Calculated properties

monoclinic InCoLa4 in C2/m; DFT (r2SCAN); dNN(Co–Co): 2.47 Å; closest La–Co contact distance: 2.56 Å; closest La–In contact distance: 3.51 Å
La2FePdGe4 in Amm2; DFT (r2SCAN); volumetric mass density: 7.32 g/cm3